Simulation summary

r2SCAN+rVV10 run on amorphous BN:H (38 at.% B, 38 at.% N and 24 at.% H, mass density 3.210 g cm⁻³) (remark: a learned potential made the glass; the glass is under strong stress) finished: amorphous limit of thermal conductivity (Cahill–Pohl) at 300 K = 2.0 W/m·K, Cahill-Pohl minimum thermal conductivity at high temperature = 6.2 W/m·K, longitudinal speed of sound = 15.1 km s⁻¹, shear-wave velocity VS = 8.78 km s⁻¹
r2SCAN+rVV10 run on orthorhombic Ac2Cu in #62 finished: ρ_calc = 8.49 g cm⁻³, E_coh = 4.00 eV atom⁻¹